HSE gives Hf2CrPd (space group Fm-3m) a B0 of 156 GPa.